First-principles data

At the DFT (r2SCAN) level, ZnP2N4 in R-3 shows a m*$_{DOS}$ (electrons) of 5.3 m0, an effective conduction band density of states (300 K) of 3.1e+20 cm^-3, a ΔE to next CB of 0.00 eV, a m$_h$* of 2.4 m0, a hole density-of-states effective mass of 4.9 m0 and an effective density of states for holes at room temperature of 2.8e+20 cm^-3. At the r2SCAN+U level, delafossite silver ferrite in R-3m shows a m*$_{DOS}$ (electrons) of 1.6 m0, an effective conduction band density of states (300 K) of 5.2e+19 cm^-3, a separation between the lowest conduction band and the next one of the same spin of 0.02 eV, a m$_h$* of 1.8 m0, a hole density-of-states effective mass of 3.7 m0 and an effective density of states for holes at room temperature of 1.8e+20 cm^-3. According to DFT (r2SCAN), RbLiRhF6 in P312 has a m*$_{DOS}$ (electrons) of 7.0 m0, an effective conduction band density of states (300 K) of 4.6e+20 cm^-3, a separation between the lowest conduction band and the next one of the same spin of 2.57 eV, a separation between E$_c$↑ and E$_c$↓ of 2.38 eV, a m$_h$* of 22 m0 and a hole density-of-states effective mass of 14 m0. According to DFT (r2SCAN), rhombohedral RbNa$_2$BiF$_6$ in R3 has a m*$_{DOS}$ (electrons) of 0.98 m0, an effective conduction band density of states (300 K) of 2.4e+19 cm^-3, a ΔE to next CB of 1.27 eV, a m$_h$* of 16 m0, a hole density-of-states effective mass of 25 m0 and an effective density of states for holes at room temperature of 3.1e+21 cm^-3. At the DFT (r2SCAN) level, cubic Li$_6$NBr$_3$ in Fm-3m shows a m*$_{DOS}$ (electrons) of 0.36 m0, an effective conduction band density of states (300 K) of 5.4e+18 cm^-3, a ΔE to next CB of 1.91 eV, a m$_h$* of 9.5 m0, a hole density-of-states effective mass of 20 m0 and an effective density of states for holes at room temperature of 2.2e+21 cm^-3. At the DFT (r2SCAN) level, rhombohedral indium gallium zinc oxide in R3m shows a m*$_{DOS}$ (electrons) of 0.23 m0, an effective conduction band density of states (300 K) of 2.7e+18 cm^-3, a ΔE to next CB of 3.01 eV, a m$_h$* of 2.3 m0, a hole density-of-states effective mass of 5.9 m0 and an effective density of states for holes at room temperature of 3.6e+20 cm^-3. At the DFT (r2SCAN) level, tetragonal Li$_2$CaNbF$_8$ in I-4 shows a m*$_{DOS}$ (electrons) of 7.4 m0, an effective conduction band density of states (300 K) of 5e+20 cm^-3, a separation between the lowest conduction band and the next one of the same spin of 1.03 eV, a separation between E$_c$↑ and E$_c$↓ of 0.61 eV, a hole density-of-states effective mass of 24 m0 and an effective density of states for holes at room temperature of 2.9e+21 cm^-3. According to DFT (r2SCAN), NaAgRuCl6 in P-31c has a m*$_{DOS}$ (electrons) of 2.4 m0, an effective conduction band density of states (300 K) of 9.3e+19 cm^-3, a separation between the lowest conduction band and the next one of the same spin of 0.18 eV, a m$_h$* of 4.6 m0, a hole density-of-states effective mass of 5.6 m0 and an effective density of states for holes at room temperature of 3.3e+20 cm^-3. At the DFT (r2SCAN) level, tetragonal Na$_2$NpTiO$_6$ in P4mm shows a m*$_{DOS}$ (electrons) of 3.4 m0, an effective conduction band density of states (300 K) of 1.6e+20 cm^-3, a separation between the lowest conduction band and the next one of the same spin of 0.15 eV, a hole density-of-states effective mass of 37 m0, an effective density of states for holes at room temperature of 5.7e+21 cm^-3 and a splitting between the top valence band and the next same-spin band of 0.42 eV. At the r2SCAN+rVV10 level, InGa3Te4 in P63mc shows a m*$_{DOS}$ (electrons) of 0.65 m0, an effective conduction band density of states (300 K) of 1.3e+19 cm^-3, a ΔE to next CB of 0.00 eV, a m$_h$* of 0.28 m0, a hole density-of-states effective mass of 0.49 m0 and an effective density of states for holes at room temperature of 8.6e+18 cm^-3. According to DFT (r2SCAN), tetragonal MgRuNbO$_6$ in P4$_2$nm has a m*$_{DOS}$ (electrons) of 3.5 m0, an effective conduction band density of states (300 K) of 1.7e+20 cm^-3, a separation between the lowest conduction band and the next one of the same spin of 0.00 eV, a m$_h$* of 3.4 m0, a hole density-of-states effective mass of 7.6 m0 and an effective density of states for holes at room temperature of 5.2e+20 cm^-3. At the DFT (r2SCAN) level, cubic KTl$_2$GaF$_6$ in Fm-3m shows a m*$_{DOS}$ (electrons) of 1.2 m0, an effective conduction band density of states (300 K) of 3.4e+19 cm^-3, a ΔE to next CB of 0.97 eV, a m$_h$* of 1.6 m0, a hole density-of-states effective mass of 5.0 m0 and an effective density of states for holes at room temperature of 2.8e+20 cm^-3. According to DFT (r2SCAN), alpha-FASnI3 in Amm2 has a m*$_{DOS}$ (electrons) of 0.42 m0, an effective conduction band density of states (300 K) of 6.8e+18 cm^-3, a ΔE to next CB of 0.14 eV, a m$_h$* of 0.12 m0, a hole density-of-states effective mass of 0.11 m0 and an effective density of states for holes at room temperature of 8.9e+17 cm^-3. According to r2SCAN+rVV10, Au3TaTe4 in P-43m has a m*$_{DOS}$ (electrons) of 6.6 m0, an effective conduction band density of states (300 K) of 4.2e+20 cm^-3, a ΔE to next CB of 0.13 eV, a m$_h$* of 0.46 m0, a hole density-of-states effective mass of 0.92 m0 and an effective density of states for holes at room temperature of 2.2e+19 cm^-3. According to r2SCAN+rVV10, orthorhombic K$_4$AuI$_3$ in Cmmm has a m*$_{DOS}$ (electrons) of 0.75 m0, an effective conduction band density of states (300 K) of 1.6e+19 cm^-3, a ΔE to next CB of 0.91 eV, a m$_h$* of 3.8 m0, a hole density-of-states effective mass of 4.4 m0 and an effective density of states for holes at room temperature of 2.3e+20 cm^-3. According to r2SCAN+rVV10, monoclinic Cs$_3$DyEr$_2$Te$_6$ in C2/m has a m*$_{DOS}$ (electrons) of 1.2 m0, an effective conduction band density of states (300 K) of 3.1e+19 cm^-3, a ΔE to next CB of 0.29 eV, a m$_h$* of 0.52 m0, a hole density-of-states effective mass of 1.1 m0 and an effective density of states for holes at room temperature of 2.8e+19 cm^-3. At the DFT (r2SCAN) level, LiAc(SO4)2 in P-3m1 shows a m*$_{DOS}$ (electrons) of 0.68 m0, an effective conduction band density of states (300 K) of 1.4e+19 cm^-3, a ΔE to next CB of 0.78 eV, a m$_h$* of 2.1 m0, a hole density-of-states effective mass of 3.5 m0 and an effective density of states for holes at room temperature of 1.6e+20 cm^-3. At the r2SCAN+rVV10 level, monoclinic C$_{10}$H$_{12}$BN$_3$O$_2$ in Pc shows a m*$_{DOS}$ (electrons) of 5.0 m0, an effective conduction band density of states (300 K) of 2.8e+20 cm^-3, a ΔE to next CB of 0.00 eV, a m$_h$* of 10 m0, a hole density-of-states effective mass of 8.4 m0 and an effective density of states for holes at room temperature of 6.1e+20 cm^-3. According to r2SCAN+U+rVV10, rhombohedral Na$_2$Mn$_3$Br$_6$Cl$_2$ in R-3m has a m*$_{DOS}$ (electrons) of 5.4 m0, an effective conduction band density of states (300 K) of 3.2e+20 cm^-3, a separation between the lowest conduction band and the next one of the same spin of 0.00 eV, a m$_h$* of 2.3 m0, a hole density-of-states effective mass of 2.7 m0 and an effective density of states for holes at room temperature of 1.1e+20 cm^-3. According to r2SCAN+rVV10, ZnRu(NH3)4(NO)(OH)Cl4 in Cmc21 has a m*$_{DOS}$ (electrons) of 35 m0, an effective conduction band density of states (300 K) of 5.2e+21 cm^-3, a ΔE to next CB of 0.00 eV, a m$_h$* of 44 m0, a hole density-of-states effective mass of 15 m0 and an effective density of states for holes at room temperature of 1.4e+21 cm^-3. At the DFT (r2SCAN) level, NbVCo2Si2 in Pm shows a m*$_{DOS}$ (electrons) of 0.46 m0, an effective conduction band density of states (300 K) of 7.7e+18 cm^-3, a ΔE to next CB of 0.09 eV, a m$_h$* of 1.2 m0, a hole density-of-states effective mass of 2.6 m0 and an effective density of states for holes at room temperature of 1.1e+20 cm^-3. At the DFT (r2SCAN) level, monoclinic NaAc$_2$NbO$_6$ in P2$_1$/c shows a m*$_{DOS}$ (electrons) of 2.4 m0, an effective conduction band density of states (300 K) of 9.1e+19 cm^-3, a ΔE to next CB of 0.16 eV, a m$_h$* of 4.4 m0, a hole density-of-states effective mass of 8.4 m0 and an effective density of states for holes at room temperature of 6.2e+20 cm^-3. According to DFT (r2SCAN), cubic CaSc$_2$S$_4$ in Fd-3m has a m*$_{DOS}$ (electrons) of 1.1 m0, an effective conduction band density of states (300 K) of 2.9e+19 cm^-3, a ΔE to next CB of 0.00 eV, a m$_h$* of 2.8 m0, a hole density-of-states effective mass of 10 m0 and an effective density of states for holes at room temperature of 8.1e+20 cm^-3. At the DFT (r2SCAN) level, pyrochlore Y2Ti2O7 in Fd-3m shows a m*$_{DOS}$ (electrons) of 1.7 m0, an effective conduction band density of states (300 K) of 5.7e+19 cm^-3, a ΔE to next CB of 0.00 eV, a m$_h$* of 1.3 m0, a hole density-of-states effective mass of 5.2 m0 and an effective density of states for holes at room temperature of 3e+20 cm^-3. At the DFT (r2SCAN) level, monoclinic Rb$_2$(NH$_3$)$_2$C$_2$ in C2/m shows a m*$_{DOS}$ (electrons) of 1.7 m0, an effective conduction band density of states (300 K) of 5.7e+19 cm^-3, a ΔE to next CB of 0.26 eV, a m$_h$* of 14 m0, a hole density-of-states effective mass of 16 m0 and an effective density of states for holes at room temperature of 1.6e+21 cm^-3. At the r2SCAN+rVV10 level, monoclinic Cs$_2$MgPu$_2$Se$_6$ in C2/m shows a m*$_{DOS}$ (electrons) of 11 m0, an effective conduction band density of states (300 K) of 9.1e+20 cm^-3, a separation between the lowest conduction band and the next one of the same spin of 0.00 eV, a separation between E$_c$↑ and E$_c$↓ of 1.40 eV, a m$_h$* of 3.2 m0 and a hole density-of-states effective mass of 2.4 m0. According to DFT (r2SCAN), trigonal CsCrTeO$_6$ in P312 has a m*$_{DOS}$ (electrons) of 20 m0, an effective conduction band density of states (300 K) of 2.2e+21 cm^-3, a separation between the lowest conduction band and the next one of the same spin of 0.06 eV, a m$_h$* of 10 m0, a hole density-of-states effective mass of 10 m0 and an effective density of states for holes at room temperature of 8.1e+20 cm^-3. At the r2SCAN+rVV10 level, monoclinic CdUBr$_6$ in C2/m shows a m*$_{DOS}$ (electrons) of 6.4 m0, an effective conduction band density of states (300 K) of 4.1e+20 cm^-3, a separation between the lowest conduction band and the next one of the same spin of 0.02 eV, a separation between E$_c$↑ and E$_c$↓ of 0.87 eV, a m$_h$* of 10 m0 and a hole density-of-states effective mass of 5.3 m0. At the r2SCAN+rVV10 level, triclinic C$_{12}$H$_{14}$N$_2$O$_3$S in P-1 shows a m*$_{DOS}$ (electrons) of 4.9 m0, an effective conduction band density of states (300 K) of 2.7e+20 cm^-3, a ΔE to next CB of 0.35 eV, a m$_h$* of 33 m0, a hole density-of-states effective mass of 17 m0 and an effective density of states for holes at room temperature of 1.7e+21 cm^-3. At the r2SCAN+rVV10 level, monoclinic copper fluoroborate in C2/m shows a m*$_{DOS}$ (electrons) of 28 m0, an effective conduction band density of states (300 K) of 3.7e+21 cm^-3, a hole density-of-states effective mass of 32 m0, an effective density of states for holes at room temperature of 4.5e+21 cm^-3 and a splitting between the top valence band and the next same-spin band of 0.64 eV. According to r2SCAN+U, cubic Li$_6$VCl$_8$ in Fm-3m has a m*$_{DOS}$ (electrons) of 2.7 m0, an effective conduction band density of states (300 K) of 1.1e+20 cm^-3, a separation between the lowest conduction band and the next one of the same spin of 0.11 eV, a m$_h$* of 17 m0, a hole density-of-states effective mass of 11 m0 and an effective density of states for holes at room temperature of 9.2e+20 cm^-3. According to r2SCAN+rVV10, C12H26Br2N2O2 in P-1 has a m*$_{DOS}$ (electrons) of 2.0 m0, an effective conduction band density of states (300 K) of 7.1e+19 cm^-3, a ΔE to next CB of 0.41 eV, a m$_h$* of 4.5 m0, a hole density-of-states effective mass of 7.1 m0 and an effective density of states for holes at room temperature of 4.8e+20 cm^-3.